DFT results

Compound, Symmetry, Case, Theory, Cleaving energy [J/m2]
HfSe4Ta, No. 10, "freestanding sheet, thickness 1 layer", rev-vdW-DF2, 0.41
S4SnV, No. 12, "freestanding sheet, 2 layers thick", PBE+D3(BJ), 0.40
ordered Sn0.5Ge0.5Bi2Se4, No. 8, "freestanding sheet, thickness 1 layer", PET-OMAD-S+D3(BJ) (machine-learned potential), 0.66
3R-S2W, -, "freestanding sheet, 4 layers thick", SevenNet-0+D3(BJ) (machine-learned potential), 0.53